Formula; Symmetry; Theory; Remark; Formation energy [eV per atom]; experiment
As2 Ca1 O8 Sn1; C2/m, no. 12; r2SCAN; -; -1.91; -
Au6 Nb1 P1 S8; P-4m2, no. 115; r2SCAN; -; -0.13; -
Zr5In7Ga5Sn3; F222; LDA; -; -0.41; -
Ca6AgAuIn4; I4/mmm; SOGGA; doubtful: it includes the strain energy of another functional's geometry; -0.47; -
Hf3 Se2; P63/mmc, no. 194; r2SCAN; -; -1.09; -
Ag1 Cl6 Cs1 Pu1; P-31c, no. 163; r²SCAN+rVV10; -; -1.87; -
Mn1 Nb1 Ta1 W1; P4mm, no. 99; r2SCAN; -; 0.00; -
Sc2GeS; R-3m; PBEsol; -; -1.43; -
Al1 C1 Ni1 Rh2; P4/mmm, no. 123; r2SCAN; -; -0.26; -
C14H14CoN8O2; P21/c, no. 14; r²SCAN+rVV10; -; -0.03; -
BaMg2Si; P4/nmm; r2SCAN; -; -0.27; -
Aurivillius-phase CaBi2Ta2O9; Cmc21, no. 36; r2SCAN; -; -2.61; -
Cr1 Se1 Te1; P21/m, no. 11; r²SCAN+rVV10; -; -0.52; -
orthorhombic Co2Si; -; SevenNet-l3i5 (machine-learned potential); -; -0.50; formation enthalpy -27.6 kcal/mol (Co2Si type, orthorhombic)
Na2 P1 Pd6; Fm-3m, no. 225; r2SCAN; -; -0.40; -
Ge1 Si1; R-3m, no. 166; r2SCAN; -; 0.01; -
InNb4O5F; P4/mmm; r2SCAN; -; -2.29; -